Compound & Symmetry & Case & Method & Remark & Result & experiment \\
\hline
vanadium dioxyfluoride (VO$_2$F) & Pmm2 & - & r2SCAN+U, of the electrons alone, at long wavelengths & - & n$_{max}$ − n$_{min}$ 0.821; real part of the refractive index 1.991 & - \\
Li3BN2 & P42/mnm & - & r2SCAN & - & optical dielectric constant calculated with r2SCAN 3.64 & - \\
CuAuSc & Cmcm & lattice fixed to that of ScNiCu & r2SCAN & - & bulk resistivity at room temperature 13.9 micro-ohm cm & - \\
Pd$_{12}$W & Im-3 & - & r2SCAN & - & real part of the dielectric function at 633 nm -1.8; imaginary part of the dielectric function at 633 nm 28 & - \\
HfSr$_3$Ge$_2$O$_9$ & P-3m1 & - & r2SCAN shifted to the HSE06 gap & - & direct optical absorption onset E$_{onset}$ at 1 μm⁻¹ 4.76 eV; theoretical optical absorption onset relative to E$_g$ 0.49 eV; direct optical absorption onset E$_{onset}$ at 10 μm⁻¹ 5.88 eV; direct-transition absorption coefficient α(589 nm) 0.00 per μm; ideal PCE at 0.5 μm absorber thickness (direct transitions only) 0.0 % & - \\
MgAg$_2$GeTe$_4$ & I-42m & - & r2SCAN and r2SCAN+rVV10 & - & ion-clamped dielectric constant 10.2; vibrational part of the static dielectric constant 1.95; real part of the refractive index 3.20; n$_{max}$ − n$_{min}$ 0.208; R (below E$_g$) 0.274; electronic part of the polarisability (α$_{el}$) 45.3 Å³ per formula unit & - \\
Cs4RbNp3O12 & I4/mmm & - & r2SCAN+U & - & mean Cs Bader volume 30.5 Å³; mean Rb Bader volume 21.9 Å³; mean Np Bader volume 14.2 Å³; mean O Bader volume 14.7 Å³ & - \\
LiYSe2 & R-3m & electrons & HSE06 + spin-orbit coupling & - & peak τ-scaled power factor σS²/τ at room temperature 11 ×10¹⁰ W/(m K² s); peak τ-scaled power factor σS²/τ at 600 K 31 ×10¹⁰ W/(m K² s); peak τ-scaled power factor σS²/τ at 900 K 55 ×10¹⁰ W/(m K² s) & - \\
AlInHgTe$_4$ & I-4 & - & PBEsol & - & lowest ω$_{opt}$(Γ) (< 0 if imaginary) 40.59 cm-1 & - \\
ReBaO$_3$ & P6$_3$/mmc & - & HSE06 & - & formation energy per atom -2.14 eV atom⁻¹ & - \\
Pb$_3$InZr$_5$ & P6$_3$/mcm & Na-on-Zr substitution ($\mathrm{Na_{Zr}}$) (7-fold site), 1 out of 20 & TM & - & density of states within about 0.4 eV of the Fermi energy 0.723 states/eV per atom & - \\
Sr5As4 & Cmce & holes & r2SCAN + spin-orbit coupling & The undoped crystal's own electrons and holes change the coefficient by 10 μV/K or more up to 10¹⁸ per cm³ at 600 K and up to 10¹⁹ at 900 K, and the second set's often at heavier doping and lower temperature too. Those values hang on the gap, and on giving electrons and holes the same relaxation time. r2SCAN usually makes a gap too narrow. HSE06 gives these bands a gap of 1.03 eV & peak τ-scaled power factor σS²/τ at room temperature 7.0 ×10¹⁰ W/(m K² s); peak τ-scaled power factor σS²/τ at 600 K 12 ×10¹⁰ W/(m K² s); peak τ-scaled power factor σS²/τ at 900 K 15 ×10¹⁰ W/(m K² s) & - \\
CrCoLiO$_4$ & C2/c & - & r2SCAN+U & - & energy above the convex hull 95 meV/atom; crystallographic density D$_x$ 4.49 g/cm^3 & - \\
PbZrSr$_2$O$_6$ & Pm & - & r2SCAN & - & volume 19.0 Å^3/atom & - \\
WNb$_2$TaC$_4$ & R3m & - & PBEsol & - & single-crystal elastic constant C33 572.9 GPa; single-crystal elastic constant C44 265.0 GPa; Poisson's ratio (Hill) 0.238; longitudinal wave speed c$_L$ in a polycrystal 7.415 km/s; S-wave velocity of the polycrystalline material 4.347 km/s; Θ$_D$ (elastic) 649.4 K & - \\
AlY$_2$Si$_2$ (001) surface & Immm & outermost layer Y, subsurface AlSi$_2$ & r2SCAN & - & surface formation energy 1.88 J/m^2 & - \\
TiBa$_2$S$_4$ & P2$_1$/m & - & r2SCAN+rVV10 & - & conduction-band effective mass 1.90 m0 & - \\
cuprite (cuprous oxide) & - & Mg-on-Cu substitution next to a Cl-on-O substitution ($\mathrm{Mg_{Cu}}$–$\mathrm{Cl_{O}}$) & HSE06 & Cl_O–Mg_Cu(0) can rearrange into a lower defect; Cl_O–Mg_Cu can rearrange into a lower defect; the host may rearrange around Cl_O(-1) & complex binding energy ($\mathrm{Cl_{O}}^{-}$ + $\mathrm{Mg_{Cu}}^{+}$ -> ($\mathrm{Cl_{O}}$-$\mathrm{Mg_{Cu}}$)$^{0}$, > 0 is attractive) 0.91 eV & - \\
C$_{18}$H$_{28}$CuN$_6$O$_{10}$ & P-1 & - & r2SCAN+rVV10 & - & electron effective mass m$_n$* (density of states) 9.6 m0; conduction band effective density of states N$_c$ at room temperature 7.5e+20 cm^-3; spacing of the two lowest conduction bands in the spin channel of the CBM 0.10 eV; separation between the spin-up and spin-down conduction band minima 0.00 eV; hole DOS mass m$_{dh}$ 10 m0; effective DOS N$_v$ (T = 300 K) 8.4e+20 cm^-3 & - \\
InBi$_2$Rb$_3$S$_6$ & C2/m & - & r2SCAN shifted to the HSE06 gap + spin-orbit coupling & - & static index of refraction (electronic only) 2.66; ion-clamped dielectric constant 7.10; real part of the complex refractive index at 589 nm 3.09; zero-frequency electronic birefringence Δn(0) 0.259; Δn at 589 nm 0.448; direct optical absorption onset E$_{onset}$ at 1 μm⁻¹ 2.31 eV & - \\
PdMgF$_6$ & R-3 & for T = 300 K & r2SCAN & - & median mean free path of heat carriers 40 nm; median v$_g$ (heat carriers) 3.2 km/s; median heat-carrier lifetime 12 ps & - \\
Sr5Al2Bi & I4/mcm & - & r2SCAN & - & unsigned quadrupole coupling constant (QCC) of Bi 51.2 MHz; maximum bismuth nuclear quadrupole resonance (NQR) frequency 8.53 MHz & - \\
AuSr$_2$ & Pnnm & - & r2SCAN & - & density of states at the Fermi level with spin-orbit coupling 0.57 per eV per atom & - \\
lanthanum aluminate (LaAlO$_3$) & Imma & - & r2SCAN & - & theoretical electronic band gap 4.23 eV & LaAlO3 (perovskite): band gap = 5.6 eV (d-state bandgap) \\